Calculated properties

[MACE-MPA-0 (machine-learned potential)] RhPtNiAl3 (Amm2): unit cell volume (12 atoms) = 161.5 Å³
[B3LYP] Ca7Zn24PdO32 (P1): unit cell volume = 860.8 Å³, number of formula units Z = 1
[r2SCAN meta-GGA] MgZn3Te4 (Amm2): unit cell volume = 477.3 Å³, number of atoms in the cell = 16
[DFT (PBEsol)] Cd2PbSSeTe (I4mm): unit cell volume = 299.4 Å³, number of atoms in the cell = 12